First-principles data

## TiMoGe$_2$Si$_2$ [C2]
r²SCAN results
unit cell volume (Z = 2): 175.4 Å³

## LaGe$_4$C$_4$ [P$\bar{6}$m2]
PET-OMAD-S (machine-learned potential) results
cell volume V (9 atoms): 175.9 Å³

## zincblende ZrC
PET-MAD-S 1.6 (machine-learned potential) results
unit cell volume: 131.5 Å³
number of formula units Z: 4

## Zn$_2$Mo$_5$Te$_{12}$ [Fmm2]
r2SCAN+rVV10 results
conventional cell volume (228 atoms): 6156 Å³

## AlN
PBEsol+D3(BJ) results
unit cell volume: 41.40 Å³
number of atoms in the cell: 4
volume per atom: 10.35 Å³

## CaF$_2$ [Fm$\bar{3}$m]
vdW-DF3-opt1 results
unit cell volume: 158.9 Å³
number of formula units Z: 4

## Pd$_2$CuZn [P4mm]
r2SCAN+rVV10 results
remark: doubtful: it relaxed to a cell whose proportions differ from the given one's by over 8%
cell volume V (Z = 1): 53.78 Å³
volume per atom: 13.45 Å³

## RuCuAl$_2$ [P4/mmm]
GGA-PBEsol results
volume of the unit cell (Z = 1): 52.27 Å³
volume per atom: 13.07 Å³

## Mg2PdAg [P4/mmm]
r²SCAN results
unit-cell volume (Z = 1): 67.56 Å³

## Bi$_4$Se$_3$O$_4$ [Amm2]
r²SCAN results
conventional cell volume (Z = 2): 436.6 Å³

## Eu$_2$O$_2$Te [I4/mmm]
r²SCAN results
unit cell volume: 211.7 Å³
number of atoms in the cell: 10

## Pt8Sn [I4/mmm]
GGA-PBEsol results
unit cell volume: 277.9 Å³
number of formula units Z: 2

## K$_3$TeO$_4$Cl [P$\bar{4}$3m]
r²SCAN results
unit-cell volume: 207.4 Å³
number of formula units Z: 1

## Ga$_2$Al$_2$P$_3$Sb [R3m]
MS-B86bl results
unit cell volume (hexagonal axes): 548.3 Å³
number of atoms in the cell: 24
volume per atom: 22.84 Å³

## HfTa$_2$Fe$_3$Sb$_3$ [Imm2]
r²SCAN results
unit cell volume (18 atoms): 320.2 Å³

## TaMg [Pm$\bar{3}$m]
GGA-PBEsol results
cell volume (Z = 1): 36.17 Å³
volume per atom: 18.08 Å³